DFT results

- CaGd2O4 (Pnma): DFT (r2SCAN) net spin moment 0.00 μB per atom